First-principles data

We ran r²SCAN+rVV10 on ZrTeSe4 (space group P2/m) and found that its formation energy is -0.77 eV/atom.

We ran r²SCAN on Sr4NF5 (space group Immm) (at 300 K) and found that its median mean free path of heat-carrying phonons is 14 nm, its median group velocity v$_g$ of the heat carriers is 2.3 km s⁻¹ and its median relaxation time of heat-carrying phonons is 6.6 ps.

When orthorhombic KMoSbO$_6$ (space group Ima2, orthorhombic) is calculated with HSE, the calculated direct gap E$_g$^dir is 3.94 eV, the calculated band gap including spin-orbit coupling is 3.90 eV and the calculated minimum vertical band gap in the presence of SOC is 3.92 eV.

When monoclinic indium vanadium selenide (InVSe$_3$) (space group P2$_1$/m, monoclinic) is calculated with r²SCAN, the effective mass m$_n$* for electrons 11° away from the a axis is 0.31 m0, the electron effective mass along the b axis is 0.55 m0 and the effective mass of electrons at an angle of 11° to the normal of the ab plane is 1.6 m0.

When CuMnAsO6 (space group P-31c) is calculated with HSE, the magnitude of the largest Mn magnetic moment within atomic spheres is 2.54 μ_B, the magnitude of the largest Cu magnetic moment within atomic spheres is 1.11 μ_B and the magnitude of the largest O magnetic moment within atomic spheres is 0.13 μ_B.

When orthorhombic silver palladium gallium oxide (AgPdGaO$_4$) (space group Imma, orthorhombic) is calculated with r²SCAN, the elastic modulus c$_{44}$ is 58.6 GPa, the elastic modulus c$_{55}$ is 38.6 GPa and the elastic modulus c$_{66}$ is 28.0 GPa.

We ran r²SCAN on the (101) surface plane of tetragonal strontium praseodymium vanadium oxide (SrPrVO$_4$) (space group I4mm, tetragonal) and found that its surface formation energy is 1.34 J m⁻².

When Pnma ZrGe(001) on P-6m2 NbN(10-11) is calculated with r²SCAN+rVV10, the ideal work of separation is 3.20 J m⁻², the shortest film–substrate distance is 2.36 Å and the work function difference (ZrGe minus NbN) is 0.181 eV.

We ran r²SCAN on tetragonal lanthanum nickel copper germanide (LaNiCuGe$_2$) (space group P4/nmm, tetragonal) and found that its bare conduction-electron plasma energy E$_p$ is 4.94 eV, its smallest principal Drude plasma energy ħω_p is 3.85 eV, its lowest plasmon energy is 15.14 eV, its plasmonic FOM (−Re ε/Im ε) at 633 nm is 0.09, its solar absorptivity of the opaque material is 45 % and its fraction of daylight transmitted by a 10-nm-thick film is 37 %.

We ran r²SCAN on hexagonal PrCuIn intermetallic (space group P$\bar{6}$2m, hexagonal) and found that its a-axis resistivity at 300 K is 90 μΩ·cm and its ρ (I ∥ c) at 300 K is 44 μΩ·cm.

When monoclinic Nb$_6$C$_5$(021)/antifluorite diiridium phosphide (100) is calculated with r²SCAN+rVV10, the ideal work of separation is 4.38 J m⁻², the shortest film–substrate distance is 2.03 Å and the work function difference (Nb$_6$C$_5$ minus Ir$_2$P) is -1.78 eV.

We ran r²SCAN on Cu4Al3GaGe4 (space group I4mm) and found that its formation energy is 0.03 eV/atom.

When monoclinic chromium vanadium selenide (CrVSe$_4$) (space group P2/m, monoclinic) is calculated with r²SCAN+rVV10, the shortest Cr–Se bond length is 2.48 Å and the shortest V–Se bond length is 2.48 Å.

When orthorhombic cadmium diphosphide (biaxial ε$_∥$ = +1.2%, (001) plane) is calculated with GGA-PBEsol, the lowest optical-branch frequency at the BZ center (negative for an imaginary mode) is 56.10 cm⁻¹.

We ran r²SCAN+U+rVV10 on monoclinic MnN$_2$F$_4$ (space group C2/m, monoclinic) and found that its K/G is 1.75, its longitudinal sound velocity is 3.46 km s⁻¹, its v$_t$ is 1.97 km s⁻¹, its average elastic wave velocity v$_m$ is 2.19 km s⁻¹, its T$_{Debye}$ is 270 K and its κ$_{ph}$,min is 0.71 W/(m K).

We ran r²SCAN+rVV10 on P63/mmc Ti(0001) on P-31m BaSb2O6(10-11) (remark: this method failed a lab check: work of separation) and found that its ideal work of separation is 5.75 J m⁻².